Calculated properties

1. Rb2Bi2NpS6 in C2/m, 237Np Mössbauer spectrum: r2SCAN+rVV10 isomer shift (IS) at the Np site relative to NpAl2 -5 mm/s
2. NpNaH2Cl8 in P-1, #2, Mössbauer hyperfine parameters of 237Np: r2SCAN+rVV10 isomer shift (IS) at the Np site relative to NpAl2 -27 mm/s
3. NpTl2GeS4 in P2/m, #10, Mössbauer hyperfine parameters of 237Np: r2SCAN+rVV10 isomer shift (IS) at the Np site relative to NpAl2 -3 mm/s
4. LiNpSbS4 in Imma, 237Np Mössbauer spectrum: r2SCAN+rVV10 isomer shift (IS) at the Np site relative to NpAl2 -4 mm/s
5. Pa2NpO6 in P-3m1, 237Np Mössbauer spectrum: r²SCAN isomer shift (IS) at the Np site relative to NpAl2 27 mm/s
6. VNpCa2O6 in P21/c, #14, Mössbauer hyperfine parameters of 237Np: r²SCAN isomer shift (IS) at the Np site relative to NpAl2 -36 mm/s
7. NpU2Rb2S6 in C2/m, #12, Mössbauer hyperfine parameters of 237Np: r2SCAN+rVV10 isomer shift (IS) at the Np site relative to NpAl2 19 mm/s
8. Na3Mg2NpO6 in C2/m, 237Np Mössbauer spectrum: r²SCAN isomer shift (IS) at the Np site relative to NpAl2 -39 mm/s
9. NpPb2Tl3S6 in C2/m, #12, Mössbauer hyperfine parameters of 237Np: r2SCAN+rVV10 isomer shift (IS) at the Np site relative to NpAl2 -19 mm/s